Calculated properties

DFT-PBEsol run on K2Rb3I5 (No. 71) finished: unit-cell volume = 891.0 Å³, number of formula units Z = 2
DFT (LDA) run on L10 NiPt (P4/mmm) finished: cell volume (2 atoms) = 25.01 Å³
GFN1-xTB (tight binding) run on SiGe (Pmma) finished: unit-cell volume (4 atoms) = 92.41 Å³
DFT-r2SCAN run on LaNaO2 (No. 166) finished: unit-cell volume (hexagonal axes) = 372.2 Å³, number of formula units Z = 6, volume per atom = 15.51 Å³
SevenNet-0 (machine-learned potential) run on A15 IrV3 finished: unit cell volume = 109.6 Å³, number of formula units Z = 2
SevenNet-0+D3(BJ) (machine-learned potential) run on ordered K0.25Na1.75O (No. 44) finished: cell volume = 410.1 Å³, number of atoms in the cell = 24
DFT-r2SCAN run on Ag16Ba6N (No. 229) finished: volume of the unit cell (46 atoms) = 1098 Å³, volume per atom = 23.86 Å³
DFT-r2SCAN run on MoSiC2 (No. 156) finished: unit cell volume = 46.48 Å³, number of formula units Z = 1